First-principles data

r²SCAN run on ZrCoPtIn (space group F-43m) finished: Zr 4d partial density of states at the Fermi level per eV per Zr atom = 0.41, Co 3d partial density of states at the Fermi level per eV per Co atom = 0.18, Pt 5d partial density of states at the Fermi level per eV per Pt atom = 0.18, In 5s partial density of states at the Fermi level per eV per In atom = 0.011, In 5p partial density of states at the Fermi level per eV per In atom = 0.18
r2SCAN+rVV10 run on Sr2NI(10-14) [R-3m] on a RbHoSe2(10-14) [R-3m] substrate finished: W_sep = 1.01 J m⁻², shortest nearest-neighbour distance across the interface = 2.34 Å, interface dipole potential = -1.55 eV
r²SCAN run on KIrO3 (space group Pn-3, No. 201) finished: formation energy per atom = -1.2 eV atom⁻¹
r2SCAN+rVV10 run on ScGe(010) [Cmcm] on a SrNb6O16(010) [Amm2] substrate finished: shortest nearest-neighbour distance across the interface = 2.12 Å, interface dipole potential = -2.46 eV
r2SCAN+rVV10 with HSE06 band edges run on GdAlO3(100) [Pnma]/SrO2(001) [I4/mmm] stack, coincidence cell 2 (remark: 4f levels left out) finished: VBO (GdAlO3 relative to SrO2) = -0.926 eV, CBO (GdAlO3 relative to SrO2) = 1.21 eV
r²SCAN run on Na3SbO3 (space group I-43m) finished: rms atomic displacement of sodium per Cartesian direction at 298 K = 0.109 Å, rms atomic displacement of antimony per Cartesian direction at 298 K = 0.087 Å, rms atomic displacement of oxygen per Cartesian direction at 298 K = 0.102 Å
GGA-PBEsol run on LaPtGeN (space group P4/nmm, No. 129) finished: mass density = 10.15 g/cc, mean nearest-neighbour distance = 2.141 Å, lattice constant a = 3.954 Å, lattice parameter c = 8.803 Å, mean distance d_avg of the 4 nearest atoms from the Pt site = 2.479 Å
r2SCAN+U run on Fr2MnV2O6Br2 (space group Cmm2, No. 35) finished: TN = 24 K, T_MFA = 63 K, paramagnetic Curie temperature θp = -66 K, bandwidth of spin-wave excitations = 6.5 meV, highest magnon speed = 4.8 km s⁻¹